Within r²SCAN, Zr$_{12}$PtIn$_3$ in P4/mmm, tetragonal is found to have a reflectance at a wavelength of 450 nm of 51 %, a reflectance at a wavelength of 550 nm of 57 %, a reflectance at a wavelength of 633 nm of 61 % and a reflectance at a wavelength of 650 nm of 62 %.
Within r²SCAN, SrCaMgAg in F-43m is found to have a reflectance at a wavelength of 450 nm of 54 %, a reflectance at a wavelength of 550 nm of 47 %, a reflectance at a wavelength of 633 nm of 49 % and a reflectance at a wavelength of 650 nm of 49 %.
Hf$_2$Zn$_3$Ga in Fmmm, orthorhombic was studied in r²SCAN, where its reflectance at a wavelength of 450 nm equals 42 %, its reflectance at a wavelength of 550 nm equals 48 %, its reflectance at a wavelength of 633 nm equals 49 % and its reflectance at a wavelength of 650 nm equals 49 %.
Fe$_2$RuGa in F$\bar{4}$3m, cubic was studied in r²SCAN, where its reflectance at a wavelength of 450 nm equals 53 %, its reflectance at a wavelength of 550 nm equals 61 %, its reflectance at a wavelength of 633 nm equals 59 % and its reflectance at a wavelength of 650 nm equals 58 %.
Within r²SCAN, Sr$_2$IrAuN in P4/mmm, tetragonal is found to have a reflectance at a wavelength of 450 nm of 45 %, a reflectance at a wavelength of 550 nm of 53 %, a reflectance at a wavelength of 633 nm of 51 % and a reflectance at a wavelength of 650 nm of 50 %.
HfZr$_2$Ru$_5$B$_2$ in P4/mbm, tetragonal was studied in r²SCAN, where its reflectance at a wavelength of 450 nm equals 56 %, its reflectance at a wavelength of 550 nm equals 52 %, its reflectance at a wavelength of 633 nm equals 48 % and its reflectance at a wavelength of 650 nm equals 47 %.
BaCu$_2$As$_4$ in Fddd, orthorhombic was studied in r²SCAN, where its reflectance at a wavelength of 450 nm equals 40 %, its reflectance at a wavelength of 550 nm equals 42 %, its reflectance at a wavelength of 633 nm equals 43 % and its reflectance at a wavelength of 650 nm equals 43 %.
Within r²SCAN, LaPt2GaAl in P4/nmm is found to have a reflectance at a wavelength of 450 nm of 46 %, a reflectance at a wavelength of 550 nm of 51 %, a reflectance at a wavelength of 633 nm of 56 % and a reflectance at a wavelength of 650 nm of 57 %.
Within r²SCAN, V4Mn5Ru in P4/mmm is found to have a reflectance at a wavelength of 450 nm of 53 %, a reflectance at a wavelength of 550 nm of 52 %, a reflectance at a wavelength of 633 nm of 51 % and a reflectance at a wavelength of 650 nm of 51 %.
La$_2$MgAg$_3$Ga$_4$ in P$\bar{4}$m2, tetragonal was studied in r²SCAN, where its reflectance at a wavelength of 450 nm equals 49 %, its reflectance at a wavelength of 550 nm equals 53 %, its reflectance at a wavelength of 633 nm equals 58 % and its reflectance at a wavelength of 650 nm equals 59 %.
Within r²SCAN, Ca2NiAs2 in C2/m is found to have a reflectance at a wavelength of 450 nm of 40 %, a reflectance at a wavelength of 550 nm of 39 %, a reflectance at a wavelength of 633 nm of 39 % and a reflectance at a wavelength of 650 nm of 39 %.
Within r²SCAN, MgCuIn$_2$ in Cmcm, orthorhombic is found to have a reflectance at a wavelength of 450 nm of 77 %, a reflectance at a wavelength of 550 nm of 72 %, a reflectance at a wavelength of 633 nm of 69 % and a reflectance at a wavelength of 650 nm of 70 %.
Within r²SCAN, ZrCo$_4$Zn in F$\bar{4}$3m, cubic is found to have a reflectance at a wavelength of 450 nm of 54 %, a reflectance at a wavelength of 550 nm of 57 %, a reflectance at a wavelength of 633 nm of 60 % and a reflectance at a wavelength of 650 nm of 59 %.
Within r²SCAN, YPt$_4$In in F$\bar{4}$3m, cubic is found to have a reflectance at a wavelength of 450 nm of 58 %, a reflectance at a wavelength of 550 nm of 61 %, a reflectance at a wavelength of 633 nm of 55 % and a reflectance at a wavelength of 650 nm of 54 %.
Ag$_8$In$_2$Sn in C2/m, monoclinic was studied in r²SCAN, where its reflectance at a wavelength of 450 nm equals 69 %, its reflectance at a wavelength of 550 nm equals 73 %, its reflectance at a wavelength of 633 nm equals 75 % and its reflectance at a wavelength of 650 nm equals 75 %.
Within r²SCAN, LaMg$_{11}$In in C2/m, monoclinic is found to have a reflectance at a wavelength of 450 nm of 75 %, a reflectance at a wavelength of 550 nm of 74 %, a reflectance at a wavelength of 633 nm of 77 % and a reflectance at a wavelength of 650 nm of 77 %.
Within r²SCAN, CeNiGa in P$\bar{6}$2m, hexagonal is found to have a reflectance at a wavelength of 450 nm of 53 %, a reflectance at a wavelength of 550 nm of 50 %, a reflectance at a wavelength of 633 nm of 53 % and a reflectance at a wavelength of 650 nm of 55 %.
Within r²SCAN, VPd$_2$Au$_2$ in I4/mmm, tetragonal is found to have a reflectance at a wavelength of 450 nm of 54 %, a reflectance at a wavelength of 550 nm of 64 %, a reflectance at a wavelength of 633 nm of 64 % and a reflectance at a wavelength of 650 nm of 64 %.
Y4Sn2N in I4/mmm was studied in r²SCAN, where its reflectance at a wavelength of 450 nm equals 34 %, its reflectance at a wavelength of 550 nm equals 46 %, its reflectance at a wavelength of 633 nm equals 47 % and its reflectance at a wavelength of 650 nm equals 46 %.
Within r²SCAN, Sr$_2$Pd$_2$Cu$_{15}$ in R$\bar{3}$m, rhombohedral is found to have a reflectance at a wavelength of 450 nm of 54 %, a reflectance at a wavelength of 550 nm of 58 %, a reflectance at a wavelength of 633 nm of 62 % and a reflectance at a wavelength of 650 nm of 63 %.
MgGaAlGe in Pm, monoclinic was studied in r²SCAN, where its reflectance at a wavelength of 450 nm equals 78 %, its reflectance at a wavelength of 550 nm equals 76 %, its reflectance at a wavelength of 633 nm equals 74 % and its reflectance at a wavelength of 650 nm equals 73 %.
BaV$_2$As$_2$ in I4/mmm, tetragonal was studied in r²SCAN, where its reflectance at a wavelength of 450 nm equals 35 %, its reflectance at a wavelength of 550 nm equals 32 %, its reflectance at a wavelength of 633 nm equals 29 % and its reflectance at a wavelength of 650 nm equals 31 %.
Sr$_5$Al$_5$Bi in P$\bar{6}$m2, hexagonal was studied in r²SCAN, where its reflectance at a wavelength of 450 nm equals 51 %, its reflectance at a wavelength of 550 nm equals 46 %, its reflectance at a wavelength of 633 nm equals 57 % and its reflectance at a wavelength of 650 nm equals 58 %.
Within r²SCAN, LaZrGa3 in Cmcm is found to have a reflectance at a wavelength of 450 nm of 48 %, a reflectance at a wavelength of 550 nm of 47 %, a reflectance at a wavelength of 633 nm of 50 % and a reflectance at a wavelength of 650 nm of 50 %.
NbCuSi in P4/nmm, tetragonal was studied in r²SCAN, where its reflectance at a wavelength of 450 nm equals 49 %, its reflectance at a wavelength of 550 nm equals 50 %, its reflectance at a wavelength of 633 nm equals 52 % and its reflectance at a wavelength of 650 nm equals 52 %.
Ti$_2$Rh$_6$H in Fm$\bar{3}$m, cubic was studied in r²SCAN, where its reflectance at a wavelength of 450 nm equals 73 %, its reflectance at a wavelength of 550 nm equals 65 %, its reflectance at a wavelength of 633 nm equals 68 % and its reflectance at a wavelength of 650 nm equals 68 %.
Within r2SCAN+rVV10, vanadium(IV) sulfide in P6$_3$mc, hexagonal is found to have a reflectance at a wavelength of 450 nm of 31 %, a reflectance at a wavelength of 550 nm of 44 %, a reflectance at a wavelength of 633 nm of 44 % and a reflectance at a wavelength of 650 nm of 43 %.
LaCu2GeP in P4/nmm was studied in r²SCAN, where its reflectance at a wavelength of 450 nm equals 50 %, its reflectance at a wavelength of 550 nm equals 49 %, its reflectance at a wavelength of 633 nm equals 46 % and its reflectance at a wavelength of 650 nm equals 46 %.
Within r²SCAN, Sc$_2$ZrSe in Cmcm, orthorhombic is found to have a reflectance at a wavelength of 450 nm of 47 %, a reflectance at a wavelength of 550 nm of 49 %, a reflectance at a wavelength of 633 nm of 49 % and a reflectance at a wavelength of 650 nm of 49 %.
Within r²SCAN, Cr3Si-type V$_3$Pt is found to have a reflectance at a wavelength of 450 nm of 63 %, a reflectance at a wavelength of 550 nm of 67 %, a reflectance at a wavelength of 633 nm of 69 % and a reflectance at a wavelength of 650 nm of 69 %.
ScHf$_3$Ir$_{12}$ in P4/mmm, tetragonal was studied in r²SCAN, where its reflectance at a wavelength of 450 nm equals 41 %, its reflectance at a wavelength of 550 nm equals 52 %, its reflectance at a wavelength of 633 nm equals 57 % and its reflectance at a wavelength of 650 nm equals 56 %.
Within r²SCAN, BaIrPdGe$_2$ in I$\bar{4}$m2, tetragonal is found to have a reflectance at a wavelength of 450 nm of 37 %, a reflectance at a wavelength of 550 nm of 48 %, a reflectance at a wavelength of 633 nm of 54 % and a reflectance at a wavelength of 650 nm of 57 %.